{"formula": "ZrFe6Ge6", "sg": "P6/mmm", "xc": "r2SCAN+DMFT at 600 K with a fixed double counting, paramagnetic, with an assumed rate for phonons", "dc resistivity ρ at T = 600 K (DMFT) [micro-ohm cm]": 119}